{"compound": "K2CdZr(C2O4)4·8H2O", "space_group": "I-4", "method": "r2SCAN+rVV10", "occupation n_3p per K atom": 6.0, "mean energy of the filled potassium 3p states measured from the valence band edge [eV]": -10.32, "occupation n_4d per Cd atom": 10, "mean energy of the filled cadmium 4d states measured from the valence band edge [eV]": -5.59, "occupation n_4d per Zr atom": 1.7, "mean energy of the filled zirconium 4d states measured from the valence band edge [eV]": -4.38}
{"compound": "ZrH2S", "space_group": "R3m, rhombohedral", "method": "r2SCAN", "occupation n_4d per Zr atom": 2.8, "mean energy of the filled zirconium 4d states measured from the valence band edge [eV]": -4.55, "occupation n_1s per H atom": 1.1, "mean energy of the filled hydrogen 1s states measured from the valence band edge [eV]": -5.43, "occupation n_3p per S atom": 4.6, "mean energy of the filled sulfur 3p states measured from the valence band edge [eV]": -3.72}
{"compound": "Li2MgPd3O8", "space_group": "R-3m, rhombohedral", "method": "r2SCAN", "occupation n_4d per Pd atom": 7.9, "mean energy of the filled palladium 4d states measured from the valence band edge [eV]": -3.74, "occupation n_2p per O atom": 5.0, "mean energy of the filled oxygen 2p states measured from the valence band edge [eV]": -2.94}
{"compound": "MoGaB", "space_group": "Cmcm, orthorhombic", "method": "r2SCAN", "occupation n_2p per B atom": 2.4, "boron 2p band centre (filled states only, Fermi level at zero) [eV]": -5.78}